crystal & space group & case & functional & conduction band minimum below the vacuum level [eV] \\
\hline
(10-10)-oriented V$_3$AsTe$_3$ surface & P6$_3$/m, no. 176 & Te-terminated, with V beneath, from the bulk band edges & r²SCAN & 5.1 \\